crystal, symmetry, theory, result
BaU2O7, I41/amd, r²SCAN, electron density of states mass 24 m_e; effective density of conduction states at 300 K 2.9e+21 per cm³; distance to the next conduction band 0.00 eV; hole mass 6.6 m_e; hole density of states mass 11 m_e; effective density of valence states at 300 K 9.2e+20 per cm³
CrF5, P21, r²SCAN+U+rVV10, electron density of states mass 16 m_e; effective density of conduction states at 300 K 1.6e+21 per cm³; distance to the next conduction band of its spin 0.00 eV; hole mass 15 m_e; hole density of states mass 15 m_e; effective density of valence states at 300 K 1.5e+21 per cm³
Cd4CrPaO8, R3m, r²SCAN+U, electron density of states mass 0.43 m_e; effective density of conduction states at 300 K 7e+18 per cm³; distance to the next conduction band of its spin 0.48 eV; hole mass 17 m_e; hole density of states mass 18 m_e; effective density of valence states at 300 K 1.9e+21 per cm³
CaCu3Sn4O12, Im-3, r²SCAN, electron density of states mass 14 m_e; effective density of conduction states at 300 K 1.3e+21 per cm³; distance to the next conduction band of its spin 0.00 eV; distance to the conduction bottom of the other spin 0.02 eV; hole mass 6.0 m_e; hole density of states mass 7.5 m_e
SrCaPI, R3m, r²SCAN+rVV10, electron density of states mass 1.1 m_e; effective density of conduction states at 300 K 3e+19 per cm³; distance to the next conduction band 1.42 eV; hole mass 2.5 m_e; hole density of states mass 3.6 m_e; effective density of valence states at 300 K 1.7e+20 per cm³
Ag2CdSnTe3S, Cm, r²SCAN+rVV10, electron density of states mass 0.081 m_e; effective density of conduction states at 300 K 5.8e+17 per cm³; distance to the next conduction band 1.61 eV; hole mass 0.41 m_e; hole density of states mass 1.0 m_e; effective density of valence states at 300 K 2.5e+19 per cm³
C-type InP3O9, -, r²SCAN, electron density of states mass 0.58 m_e; effective density of conduction states at 300 K 1.1e+19 per cm³; distance to the next conduction band 0.95 eV; hole mass 10 m_e; hole density of states mass 7.9 m_e; effective density of valence states at 300 K 5.5e+20 per cm³
MgV4O8F4, P1, r²SCAN+U, electron density of states mass 6.0 m_e; effective density of conduction states at 300 K 3.7e+20 per cm³; distance to the next conduction band of its spin 0.28 eV; hole mass 14 m_e; hole density of states mass 11 m_e; effective density of valence states at 300 K 9.1e+20 per cm³
Cd2GeCl6, P-31m, r²SCAN+rVV10, electron density of states mass 0.59 m_e; effective density of conduction states at 300 K 1.1e+19 per cm³; distance to the next conduction band 0.44 eV; hole mass 1.4 m_e; hole density of states mass 1.4 m_e; effective density of valence states at 300 K 4e+19 per cm³
NaBa2CeF8, I-4m2, r²SCAN+U, electron density of states mass 39 m_e; effective density of conduction states at 300 K 6.1e+21 per cm³; distance to the next conduction band of its spin 0.00 eV; distance to the conduction bottom of the other spin 0.81 eV; hole density of states mass 29 m_e; effective density of valence states at 300 K 3.9e+21 per cm³
SrCo3(CO3)4, R3, r²SCAN+U, electron density of states mass 14 m_e; effective density of conduction states at 300 K 1.3e+21 per cm³; distance to the next conduction band of its spin 0.00 eV; distance to the conduction bottom of the other spin 0.06 eV; hole mass 4.3 m_e; hole density of states mass 4.9 m_e
MnGa2O4, C2/m, r²SCAN+U, electron density of states mass 0.30 m_e; effective density of conduction states at 300 K 4.2e+18 per cm³; distance to the next conduction band of its spin 2.60 eV; hole mass 2.6 m_e; hole density of states mass 9.5 m_e; effective density of valence states at 300 K 7.4e+20 per cm³